{"formula": "Lu8Al4C9", "sg": "P2/m", "xc": "r2SCAN meta-GGA", "unit cell volume [Å³]": 304.7, "number of formula units Z": 1}
{"formula": "AuCuHg2Si2", "sg": "F222", "xc": "vdW-DF", "unit cell volume [Å³]": 470.9, "number of atoms in the cell": 24}
{"formula": "IrCo3", "sg": "Pm-3m", "xc": "PET-OMat-S (machine-learned potential)", "cell volume V [Å³]": 47.35, "number of formula units Z": 1, "volume per atom [Å³]": 11.84}
{"formula": "Sc5Mg2Ni2Au", "sg": "P4/mbm", "xc": "r2SCAN meta-GGA", "cell volume (Z = 2) [Å³]": 401.2, "volume per atom [Å³]": 20.06}